First-principles data

Formula; Space group; Case; Method; Remark; Result
Ag2ZnSnTe4; I-4; Ag vacancy, site 2a at 0 0 0; r2SCAN+rVV10 with HSE06 band edges; -; "(0/-1) defect level above the top of the valence band 0.04 eV; (0/-1) defect level below the bottom of the conduction band 0.84 eV"
wurtzite ZnO; -; Mn(i); HSE; -; "(+3/+2) defect level above the top of the valence band 0.18 eV; (+3/+2) defect level below the bottom of the conduction band 2.35 eV"
orthorhombic Cu2ZnGeSe2S2; Pmn21; Mg(Cu); r2SCAN with HSE06 band edges; further charges may be stable; "(+1/0) defect level above the top of the valence band 1.44 eV; (+1/0) defect level below the bottom of the conduction band 0.02 eV"
YB3O6; Ibam; interstitial O; r2SCAN with HSE06 band edges; further charges may be stable; "(0/-1) defect level above the top of the valence band 1.59 eV; (0/-1) defect level below the bottom of the conduction band 5.34 eV; (-1/-2) defect level above the top of the valence band 2.20 eV; (-1/-2) defect level below the bottom of the conduction band 4.73 eV"
sillimanite (Al2SiO5); -; Si(i); HSE; -; "(+4/+3) defect level above the top of the valence band 2.68 eV; (+4/+3) defect level below the bottom of the conduction band 4.39 eV; (+1/0) defect level above the top of the valence band 4.50 eV; (+1/0) defect level below the bottom of the conduction band 2.57 eV; (0/-3) defect level above the top of the valence band 6.31 eV; (0/-3) defect level below the bottom of the conduction band 0.76 eV"
tetragonal ordered Mg0.25Zn0.75Se; I-42m; Al(Zn), at (0, 0, 0.5) on the 2b Wyckoff position; HSE; -; "(+1/0) defect level above the top of the valence band 2.65 eV; (+1/0) defect level below the bottom of the conduction band 0.03 eV"
ZrO2 glass; -; N(i), averaged over sites; r²SCAN; "the same calculation in HSE06 failed its lab check; a learned potential made the glass"; "(+1/0) defect level above the top of the valence band 1.65 eV; (0/-1) defect level above the top of the valence band 1.74 eV; (-1/-2) defect level above the top of the valence band 2.70 eV; (-2/-3) defect level above the top of the valence band 1.77 eV; (+1/-1) defect level above the top of the valence band 1.70 eV; (-1/-3) defect level above the top of the valence band 2.24 eV"
SrAl4O7; C2/c; N on O's site, site 8f at 0.19 0.45 0.1; r2SCAN with HSE06 band edges; -; "(0/-1) defect level above the top of the valence band 2.21 eV; (0/-1) defect level below the bottom of the conduction band 3.33 eV"
triclinic AgP15; P-1; Ge(P), 2i site at (0.37, 0.55, 0.63); r2SCAN+rVV10 with HSE06 band edges; -; "(0/-1) defect level above the top of the valence band 0.68 eV; (0/-1) defect level below the bottom of the conduction band 0.97 eV"
monoclinic AlNbO4; C2/m; W(Nb); DD-RSH-CAM; further charges may be stable; "(+1/0) defect level above the top of the valence band 4.66 eV; (+1/0) defect level below the bottom of the conduction band 1.98 eV"
monoclinic AgAuCl4; C2/c; F(Cl), Wyckoff position 8f (0.12, 0.02, 0.41); DD-RSH-CAM; -; "(+1/0) defect level above the top of the valence band 0.36 eV; (+1/0) defect level below the bottom of the conduction band 2.53 eV"
quartz (SiO2); P3221; Mg(Si)–Mg(Si) pair; PBE0; "Mg_Si–Mg_Si(-3) may not be converged; Mg_Si–Mg_Si(-4) may not be converged; Mg_Si–Mg_Si can rearrange into a lower defect"; (-3/-4) defect level above the top of the valence band 5.59 eV
chalcopyrite BeSiN2; -; Be(Si); r2SCAN with HSE06 band edges; -; "(+1/0) defect level above the top of the valence band 1.01 eV; (+1/0) defect level below the bottom of the conduction band 3.86 eV; (-1/-2) defect level above the top of the valence band 2.30 eV; (-1/-2) defect level below the bottom of the conduction band 2.57 eV"
monoclinic Zn2Si2As3P; C2; Si(Zn); HSE; -; "(+2/+1) defect level above the top of the valence band 1.22 eV; (+2/+1) defect level below the bottom of the conduction band 0.57 eV; (+1/0) defect level above the top of the valence band 1.41 eV; (+1/0) defect level below the bottom of the conduction band 0.38 eV"
Ca2VO4Cl; Pbcm; Mo on V's site; HSE; -; "(+1/0) defect level above the top of the valence band 3.56 eV; (+1/0) defect level below the bottom of the conduction band 1.37 eV"
AlN glass; -; F(i), averaged over sites; HSE; "this method failed its lab check in oxides; a learned potential made the glass; the carrier often lies away from the defect"; "(0/-1) defect level above the top of the valence band 0.81 eV; (0/-1) defect level below the bottom of the conduction band 2.71 eV"
rhombohedral KNdS2; R-3m; K(Nd); r2SCAN+rVV10 with HSE06 band edges; "further charges may be stable; 4f levels left out"; "(-1/-2) defect level above the top of the valence band 0.97 eV; (-1/-2) defect level below the bottom of the conduction band 2.16 eV"
tetragonal perovskite BaTiO3; -; As(O), at (0.5, 0.5, 0.04) on the 1b Wyckoff position; r2SCAN with HSE06 band edges; "further charges may be stable; By its imaginary polar vibration the perfect crystal would distort at 0 K, and these numbers are for the undistorted form"; "(+3/+1) defect level above the top of the valence band 2.32 eV; (+3/+1) defect level below the bottom of the conduction band 0.99 eV; (+1/0) defect level above the top of the valence band 2.32 eV; (+1/0) defect level below the bottom of the conduction band 0.99 eV; (0/-1) defect level above the top of the valence band 2.35 eV; (0/-1) defect level below the bottom of the conduction band 0.96 eV"
monoclinic La2Zr2O7; C2/m; O(i); HSE; further charges may be stable; "(0/-2) defect level above the top of the valence band 2.89 eV; (0/-2) defect level below the bottom of the conduction band 2.75 eV"
tetragonal Ba2HfTiO6; P4mm; Nb(Ti); DD-RSH-CAM; further charges may be stable; (+1/0) defect level above the top of the valence band 3.80 eV
orthorhombic GaTeCl; Pnnm; Cl(Te); HSE; -; "(+1/-1) defect level above the top of the valence band 1.77 eV; (+1/-1) defect level below the bottom of the conduction band 1.26 eV"
tetragonal TbBi2O4Br; P4/mmm; H(i); r2SCAN with HSE06 band edges; 4f levels left out; "(+1/0) defect level above the top of the valence band 2.27 eV; (+1/0) defect level below the bottom of the conduction band 0.01 eV"
monoclinic Sc2(SeO3)2(SeO4); P21/c; V(Se), at (0.29, 0.1, 0.05) on a 4e lattice site; r2SCAN with HSE06 band edges; -; "(-1/-2) defect level above the top of the valence band 3.21 eV; (-1/-2) defect level below the bottom of the conduction band 2.45 eV"
brannerite-type CdV2O6; -; Cd(V); HSE; -; "(0/-1) defect level above the top of the valence band 2.14 eV; (0/-1) defect level below the bottom of the conduction band 1.54 eV; (-1/-3) defect level above the top of the valence band 2.41 eV; (-1/-3) defect level below the bottom of the conduction band 1.28 eV"
orthorhombic Sr2ZnPdO5; Cmc21; N(O), crystallographic site 4a located at 0, 0.27, 0.03; HSE; -; "(0/-1) defect level above the top of the valence band 1.54 eV; (0/-1) defect level below the bottom of the conduction band 0.38 eV"
monoclinic HfO2; -; Zr(Hf)–Sn(Hf) pair; HSE; -; "(0/-2) defect level above the top of the valence band 4.51 eV; (0/-2) defect level below the bottom of the conduction band 1.17 eV"
scheelite-type SrCrO4; -; Tm(Sr); HSE; "further charges may be stable; 4f levels left out"; "(+1/0) defect level above the top of the valence band 2.97 eV; (+1/0) defect level below the bottom of the conduction band 0.88 eV"
zinc-blende SiGe; F-43m; Ga on Si's site next to Ga on Si's site, an ordered alloy; r²SCAN; -; (-1/-2) defect level above the top of the valence band 0.22 eV
AgIn2PSe2; I-4m2; Ag vacancy; HSE; -; "(0/-1) defect level above the top of the valence band 0.06 eV; (0/-1) defect level below the bottom of the conduction band 0.80 eV"
orthorhombic LaTa3O9; Pnma; H(i); HSE; -; "(+1/-1) defect level above the top of the valence band 3.67 eV; (+1/-1) defect level below the bottom of the conduction band 0.62 eV"
orthorhombic Si2N2O; Cmc21; V(Si)–V(O) pair; PBE0; -; "(0/-1) defect level above the top of the valence band 2.70 eV; (-1/-2) defect level above the top of the valence band 3.51 eV"
InSbS3; Pnma; interstitial In; HSE; -; "(+3/+1) defect level above the top of the valence band 1.45 eV; (+3/+1) defect level below the bottom of the conduction band 0.69 eV"